Simulation summary

With r²SCAN and HSE06, we obtain for AgCuScF6 [C2/c] a high-frequency dielectric constant ε∞ of 2.31, an ionic contribution to the dielectric constant of 4.94, a refractive index (RI) of 1.52, a birefringence of 0.067, an optical reflectivity at photon energies below Eg of 0.043 and an electronic dipole polarizability of 9.39 Å³ per formula unit.